Computed values

## Mg2N3Ta (P2_1/c)
r2SCAN results
density: 7.21 g/cm³
energy above competing phases: -205 meV/atom
cohesive energy: 5.61 eV/atom

## CdO4Zn3 (P-4m2), +1% axial strain along [001] at fixed cross-section
HSE06 results
lowest optical phonon at the zone centre (negative if imaginary): 73.19 cm⁻¹

## CrO6ScSr3 (R-3c)
r2SCAN+U results
mean phonon frequency (Sr): 150 cm-1
mean phonon frequency (Sc): 300 cm-1
mean phonon frequency (Cr): 327 cm-1
mean phonon frequency (O): 392 cm-1

## alpha-MoNiO4 (C2/m)
PBEsol+DMFT results
largest lasting moment of a d shell in the paramagnet: 1.843 μB
largest instantaneous moment of a d shell: 1.894 μB